{"formula": "MgCoGa₃O₇", "sg": "Cmme", "xc": "r2SCAN", "net magnetic moment [μB per formula unit]": 0.00}
{"formula": "MgSnSe₃", "sg": "R-3", "xc": "r2SCAN+rVV10", "magnetic moment [μB per formula unit]": 0.00}
{"formula": "Zn₄N₂ICl", "sg": "P2₁", "xc": "PBE", "total magnetic moment [μB per formula unit]": 0.00}
{"formula": "Na2Sc2MoO6", "sg": "C2/m", "xc": "r2SCAN+U", "total magnetic moment [μB per formula unit]": 2.00}
{"formula": "Fe₂Cr₂O₉", "sg": "C2/c", "xc": "r2SCAN+U+rVV10", "total spin moment [μB/formula unit]": 0.00}
{"formula": "NaB₂F₇", "sg": "Cc", "xc": "PBE", "net magnetic moment [μB per formula unit]": 0.00}
{"formula": "BaAg₂Te₂", "sg": "P-3m1", "xc": "r2SCAN+rVV10", "net moment per formula unit [μB]": 0.00}
{"formula": "Ni₂Pd₆Au₃", "sg": "P-1", "xc": "r2SCAN", "magnetic moment [μB/formula unit]": 3.06}
{"formula": "Co₂PdNi₃", "sg": "P3m1", "xc": "WC", "remark": "another spin order may be lower", "total magnetic moment [μB per formula unit]": 5.64}
{"formula": "PdPt₄Au", "sg": "P4/mmm", "xc": "r2SCAN", "magnetic moment [μB per formula unit]": 1.13}
{"formula": "Y₂C electride", "xc": "BEEF-vdW", "total magnetic moment [μB per formula unit]": 0.44}
{"formula": "Y₆WO₁₂", "sg": "R-3", "xc": "HSE06", "magnetic moment per formula unit [μB]": 0.00}
{"formula": "MnBO₃", "sg": "R-3c", "xc": "HSE06", "remark": "another spin order may be lower", "magnetic moment per formula unit [μB]": 4.0}
{"formula": "In₂F₃", "sg": "P2₁/c", "xc": "r2SCAN+rVV10", "net moment per formula unit [μB]": 0.00}
{"formula": "Ta₂MnFe₅B₂", "sg": "P4/mbm", "xc": "r2SCAN", "total spin moment per formula unit [μB]": 0.00}
{"formula": "Sc₂CdN", "sg": "Pmmn", "xc": "r2SCAN", "remark": "the magnetic order is undecided", "net magnetic moment [μB per formula unit]": 0.55}